Calculated properties

We ran r2SCAN+U on triclinic CoCr3P6Te2O24 in P1 and found that its depth of the other spin channel's band edge below the valence band maximum is 0.35 eV and its conduction band edge splitting ΔE_c between spin channels is 0.36 eV. We ran r2SCAN+rVV10 on monoclinic K2La6OsI12 in P21/c and found that its depth of the other spin channel's band edge below the valence band maximum is 0.12 eV and its conduction band edge splitting ΔE_c between spin channels is 0.46 eV. When IrF4 in Fdd2 is calculated with r²SCAN, the depth of the other spin channel's band edge below the valence band maximum is 0.28 eV and the conduction band edge splitting ΔE_c between spin channels is 1.67 eV. When trigonal ZnCoMnF6 in P-31c is calculated with r2SCAN+U, the depth of the other spin channel's band edge below the valence band maximum is 1.37 eV and the conduction band edge splitting ΔE_c between spin channels is 0.32 eV. We ran r2SCAN+U on SrNiCoF6 in P-31c and found that its depth of the other spin channel's band edge below the valence band maximum is 0.73 eV and its conduction band edge splitting ΔE_c between spin channels is 0.47 eV. We ran r²SCAN on trigonal Cr2S3 in P-3 and found that its depth of the other spin channel's band edge below the valence band maximum is 0.05 eV and its conduction band edge splitting ΔE_c between spin channels is 0.50 eV. We ran r2SCAN+rVV10 on CuH8C10O4F6 in P-1 and found that its depth of the other spin channel's band edge below the valence band maximum is 0.33 eV and its conduction band edge splitting ΔE_c between spin channels is 0.87 eV. When rhombohedral Tl2HgPaI6 in R3 is calculated with r2SCAN+rVV10, the depth of the other spin channel's band edge below the valence band maximum is 1.04 eV and the conduction band edge splitting ΔE_c between spin channels is 0.51 eV. We ran r2SCAN+U on monoclinic Ba2Cu2RhO6 in C2/m and found that its depth of the other spin channel's band edge below the valence band maximum is 0.34 eV and its conduction band edge splitting ΔE_c between spin channels is 1.23 eV. When monoclinic C2H8CoMoN2O4 in P21/c is calculated with r2SCAN+rVV10, the depth of the other spin channel's band edge below the valence band maximum is 0.40 eV and the conduction band edge splitting ΔE_c between spin channels is 0.70 eV. When Ni4O(PO4)2 in P21/c is calculated with r2SCAN+U, the depth of the other spin channel's band edge below the valence band maximum is 0.11 eV and the conduction band edge splitting ΔE_c between spin channels is 0.37 eV. We ran r2SCAN+rVV10 on monoclinic Na5EuTaAs4 in Cc and found that its depth of the other spin channel's band edge below the valence band maximum is 1.03 eV and its conduction band edge splitting ΔE_c between spin channels is 0.27 eV. When tetragonal SrEuAg2Te2F2 in P4mm is calculated with r²SCAN, the depth of the other spin channel's band edge below the valence band maximum is 1.31 eV and the conduction band edge splitting ΔE_c between spin channels is 0.14 eV. We ran r2SCAN+U on cebaite Ba3Ce2(CO3)5F2 and found that its depth of the other spin channel's band edge below the valence band maximum is 1.75 eV and its conduction band edge splitting ΔE_c between spin channels is 0.87 eV. We ran r2SCAN+U on Tutton salt Rb2Co(SeO4)2·6H2O and found that its depth of the other spin channel's band edge below the valence band maximum is 0.37 eV and its conduction band edge splitting ΔE_c between spin channels is 0.02 eV. We ran r2SCAN+rVV10 on orthorhombic RaPuS3 in Pnma and found that its depth of the other spin channel's band edge below the valence band maximum is 0.43 eV and its conduction band edge splitting ΔE_c between spin channels is 1.19 eV. We ran r2SCAN+U on trigonal CsKNpCl6 in P-31c and found that its depth of the other spin channel's band edge below the valence band maximum is 0.49 eV and its conduction band edge splitting ΔE_c between spin channels is 0.66 eV. When monoclinic Ba4SrU3O12 in C2 is calculated with r2SCAN+U, the depth of the other spin channel's band edge below the valence band maximum is 2.60 eV and the conduction band edge splitting ΔE_c between spin channels is 0.42 eV. When Tb2CuB8O16 in P21/c is calculated with r2SCAN+U, the depth of the other spin channel's band edge below the valence band maximum is 0.10 eV and the conduction band edge splitting ΔE_c between spin channels is 2.75 eV. We ran r2SCAN+U on Tl3TiF6 in Immm and found that its depth of the other spin channel's band edge below the valence band maximum is 2.88 eV and its conduction band edge splitting ΔE_c between spin channels is 0.02 eV. When monoclinic CaCr3O(PO4)3 in P21/m is calculated with r2SCAN+U, the depth of the other spin channel's band edge below the valence band maximum is 0.57 eV and the conduction band edge splitting ΔE_c between spin channels is 0.00 eV. When trigonal SrInMoF6 in P-31c is calculated with r2SCAN+U, the depth of the other spin channel's band edge below the valence band maximum is 0.47 eV and the conduction band edge splitting ΔE_c between spin channels is 0.05 eV. When monoclinic EuYbI4 in P2/m is calculated with r2SCAN+rVV10, the depth of the other spin channel's band edge below the valence band maximum is 0.01 eV and the conduction band edge splitting ΔE_c between spin channels is 0.30 eV. When monoclinic Na2SrMnV2O8 in P21/c is calculated with r2SCAN+U, the depth of the other spin channel's band edge below the valence band maximum is 1.83 eV and the conduction band edge splitting ΔE_c between spin channels is 0.02 eV.